Calculated properties

We ran PBE0 on the point defect Y_Hf in monoclinic HfO2 in P21/c, #14 and found that its charge-state transition level (0/-1) referenced to the VBM is 0.85 eV.
When the point defect Ho_Cd in K2CdO2 in Pbcn, #60 is calculated with HSE06 (remark: 4f levels left out), the charge-state transition level (+1/0) referenced to the VBM is 2.67 eV and the charge-state transition level (+1/0) under the CBM is 0.06 eV.
When Se vacancy in Rb4Th2(P2Se6)3 in P-1 (site 2i at 0.27 0.03 0.98) is calculated with DD-RSH-CAM (remark: From another starting structure this defect rearranged the whole cell, so a lower form exists, its energies are upper limits, and its levels may be wrong), the charge-state transition level (+1/0) referenced to the VBM is 0.45 eV and the charge-state transition level (+1/0) under the CBM is 2.35 eV.
When the point defect V_Zn in CsTmZnTe3 in Cmcm, #63 is calculated with r2SCAN+rVV10 with HSE06 band edges (remark: further charges may be stable; 4f levels left out), the charge-state transition level (-1/-2) referenced to the VBM is 0.67 eV and the charge-state transition level (-1/-2) under the CBM is 1.42 eV.
We ran r2SCAN with HSE06 band edges on the point defect Al_Zn in stannite Cu2ZnGeSe4 in I-42m, #121 and found that its charge-state transition level (+1/0) referenced to the VBM is 0.80 eV and its charge-state transition level (+1/0) under the CBM is 0.01 eV.
We ran r2SCAN with HSE06 band edges on the point defect Li_Zn in ZnBeSe2 in I-42d, #122 (remark: further charges may be stable) and found that its charge-state transition level (0/-1) referenced to the VBM is 0.29 eV and its charge-state transition level (0/-1) under the CBM is 3.31 eV.
When the point defect Ti_i in Ca3Ti2O7 in Cmc21, #36 is calculated with DD-RSH-CAM, the charge-state transition level (+4/+3) referenced to the VBM is 4.32 eV.
When the point defect H_i in Mg3Si6P8 in P4332, #212 is calculated with HSE06, the charge-state transition level (+1/-1) referenced to the VBM is 1.85 eV and the charge-state transition level (+1/-1) under the CBM is 0.84 eV.
When N on Se's site in CdZnSe2 in P3m1 (site 1b at 1/3 2/3 0.85) is calculated with HSE06 (remark: further charges may be stable), the charge-state transition level (0/-1) referenced to the VBM is 0.19 eV and the charge-state transition level (0/-1) under the CBM is 1.56 eV.
We ran r2SCAN with HSE06 band edges on the point defect Er_Ba in BaZr(BO3)2 in R-3, #148 (remark: 4f levels left out) and found that its charge-state transition level (+1/0) referenced to the VBM is 4.74 eV and its charge-state transition level (+1/0) under the CBM is 1.32 eV.
When the point defect Zn_Sb in SrZn2Sb2 in P-3m1, #164 is calculated with r2SCAN+rVV10 with HSE06 band edges, the charge-state transition level (+1/0) referenced to the VBM is 0.11 eV, the charge-state transition level (+1/0) under the CBM is 0.26 eV, the charge-state transition level (0/-1) referenced to the VBM is 0.20 eV and the charge-state transition level (0/-1) under the CBM is 0.18 eV.
When the point defect H_i in corundum-type Mg4Ta2O9 is calculated with HSE06, the charge-state transition level (+1/-1) referenced to the VBM is 4.11 eV and the charge-state transition level (+1/-1) under the CBM is 1.93 eV.
We ran DD-RSH-CAM on the point defect H_i in Bi2OS2 in P4/nmm, #129 and found that its charge-state transition level (+1/0) referenced to the VBM is 1.17 eV and its charge-state transition level (+1/0) under the CBM is 0.00 eV.
When the point defect Zr_Lu in Lu6Ge4O17 in P2/c, #13 (4g (0.33, 0.41, 0.69)) is calculated with HSE06, the charge-state transition level (+1/-1) referenced to the VBM is 4.37 eV and the charge-state transition level (+1/-1) under the CBM is 1.01 eV.
When the point defect Nb_Zr in PbZrO3 in Pbam, #55 is calculated with HSE06, the charge-state transition level (+1/0) referenced to the VBM is 3.26 eV, the charge-state transition level (+1/0) under the CBM is 0.62 eV, the charge-state transition level (-2/-3) referenced to the VBM is 3.70 eV and the charge-state transition level (-2/-3) under the CBM is 0.19 eV.
We ran r2SCAN with HSE06 band edges on the point defect Ge_Sb in arsenopyrite-type RhSb2 (at (0.16, 0.14, 0.83) on a 4e lattice site) and found that its charge-state transition level (0/-1) referenced to the VBM is 0.00 eV and its charge-state transition level (0/-1) under the CBM is 0.11 eV.
We ran r2SCAN with HSE06 band edges on the point defect Zn_P in Mg2ZnP2 in P3m1, #156 (crystallographic site 1a located at 0, 0, 0.61) (remark: further charges may be stable) and found that its charge-state transition level (+3/+1) referenced to the VBM is 0.49 eV, its charge-state transition level (+3/+1) under the CBM is 1.16 eV, its charge-state transition level (+1/0) referenced to the VBM is 0.80 eV, its charge-state transition level (+1/0) under the CBM is 0.85 eV, its charge-state transition level (0/-1) referenced to the VBM is 0.97 eV and its charge-state transition level (0/-1) under the CBM is 0.68 eV.
When the point defect Ag_In in ordered AgIn0.5Al0.5Te2 in I-4, #82 is calculated with HSE06, the charge-state transition level (-1/-2) referenced to the VBM is 0.72 eV and the charge-state transition level (-1/-2) under the CBM is 0.80 eV.
When the point defect O_Ge in inverse perovskite Sr3GeO in Pnma, #62 is calculated with r2SCAN+rVV10 with HSE06 band edges (remark: further charges may be stable), the charge-state transition level (+1/0) referenced to the VBM is 0.32 eV and the charge-state transition level (+1/0) under the CBM is 0.41 eV.
We ran r2SCAN with HSE06 band edges on the point defect N_O in erbium pyrogermanate (Er2Ge2O7) (site 8b, x/a = 0.06, y/b = 0.66, z/c = 0.18) (remark: 4f levels left out) and found that its charge-state transition level (+3/+2) referenced to the VBM is 0.62 eV, its charge-state transition level (+3/+2) under the CBM is 5.15 eV, its charge-state transition level (0/-1) referenced to the VBM is 2.52 eV and its charge-state transition level (0/-1) under the CBM is 3.25 eV.
When the Li_Ga-H_i complex in monoclinic Ga2O3 is calculated with HSE06, the charge-state transition level (+1/0) referenced to the VBM is 1.05 eV, the charge-state transition level (+1/0) under the CBM is 3.14 eV, the charge-state transition level (0/-1) referenced to the VBM is 1.33 eV and the charge-state transition level (0/-1) under the CBM is 2.85 eV.
We ran DD-RSH-CAM on the point defect Ti_Nb in Nb2O2(SO4)3 in Pna21, #33 (crystallographic site 4a located at 0.12, 0.62, 0.05) and found that its charge-state transition level (+3/+2) referenced to the VBM is 0.17 eV, its charge-state transition level (+3/+2) under the CBM is 6.91 eV, its charge-state transition level (0/-1) referenced to the VBM is 3.38 eV and its charge-state transition level (0/-1) under the CBM is 3.71 eV.
When C on O's site in tetragonal BiOCl in P4/nmm is calculated with HSE06 (remark: further charges may be stable), the charge-state transition level (+4/+3) referenced to the VBM is 1.57 eV, the charge-state transition level (+4/+3) under the CBM is 2.01 eV, the charge-state transition level (+3/+2) referenced to the VBM is 1.90 eV, the charge-state transition level (+3/+2) under the CBM is 1.68 eV, the charge-state transition level (+2/-2) referenced to the VBM is 2.25 eV and the charge-state transition level (+2/-2) under the CBM is 1.33 eV.
We ran r2SCAN with HSE06 band edges on the point defect V_Ge in Y3CuGeS7 in P63, #173 (remark: further charges may be stable) and found that its charge-state transition level (-2/-4) referenced to the VBM is 1.67 eV and its charge-state transition level (-2/-4) under the CBM is 1.19 eV.
When the point defect H_i in RbSb2Po4 in P-1, #2 is calculated with r2SCAN+rVV10 with HSE06 band edges (remark: further charges may be stable), the charge-state transition level (+1/-1) referenced to the VBM is 0.42 eV and the charge-state transition level (+1/-1) under the CBM is 0.08 eV.
We ran HSE06 on the point defect W_i in ZrO2 in P42/nmc, #137 and found that its charge-state transition level (+6/+5) referenced to the VBM is 2.39 eV, its charge-state transition level (+6/+5) under the CBM is 3.32 eV, its charge-state transition level (+5/+4) referenced to the VBM is 2.51 eV, its charge-state transition level (+5/+4) under the CBM is 3.21 eV, its charge-state transition level (+4/+2) referenced to the VBM is 2.95 eV and its charge-state transition level (+4/+2) under the CBM is 2.77 eV.
We ran HSE06 on N on O's site in zircon-type ScAsO4 in I41/amd (remark: further charges may be stable) and found that its charge-state transition level (0/-1) referenced to the VBM is 2.71 eV and its charge-state transition level (0/-1) under the CBM is 3.29 eV.
We ran HSE06 on interstitial Si in high-temperature clinoenstatite (MgSiO3) in C2/c (remark: further charges may be stable) and found that its charge-state transition level (+4/+2) referenced to the VBM is 2.39 eV, its charge-state transition level (+4/+2) under the CBM is 4.19 eV, its charge-state transition level (+2/0) referenced to the VBM is 4.31 eV and its charge-state transition level (+2/0) under the CBM is 2.27 eV.
We ran r2SCAN with HSE06 band edges on the point defect Ag_i in delafossite AgInO2 in R-3m, #166 and found that its charge-state transition level (+1/0) referenced to the VBM is 1.56 eV and its charge-state transition level (+1/0) under the CBM is 0.06 eV.
We ran r2SCAN on the point defect As_Ga in glassy In0.1429Ga0.1429Zn0.1429O0.5714 (site average) (remark: the same calculation in HSE06 failed its lab check; a learned potential made the glass) and found that its charge-state transition level (+2/+1) referenced to the VBM is 1.86 eV, its charge-state transition level (+1/0) referenced to the VBM is 0.69 eV and its charge-state transition level (+2/0) referenced to the VBM is 1.41 eV.
We ran DD-RSH-CAM on the point defect V_Zn in ordered ZnSiAs0.5P1.5 in C2, #5 (remark: further charges may be stable) and found that its charge-state transition level (-1/-2) referenced to the VBM is 0.73 eV and its charge-state transition level (-1/-2) under the CBM is 1.21 eV.
We ran r2SCAN on Zn on In's site next to interstitial F in bixbyite In2O3 in Ia-3 (remark: Zn_In–F_i can rearrange into a lower defect) and found that its charge-state transition level (-1/-2) referenced to the VBM is 1.02 eV.